{"formula": "BiOCl(001) on top of Ti(10-11)", "xc": "r2SCAN+rVV10", "remark": "this method missed its lab check", "static dielectric constant κ of the film's parent bulk crystal perpendicular to the interface": 11.8, "bulk high-frequency dielectric constant of the film material along the film normal": 4.77}
{"formula": "Lu2O3(110) on top of NiAl(110)", "xc": "r2SCAN+rVV10", "remark": "this method missed its lab check", "static dielectric constant κ of the film's parent bulk crystal perpendicular to the interface": 11.8, "bulk high-frequency dielectric constant of the film material along the film normal": 3.94}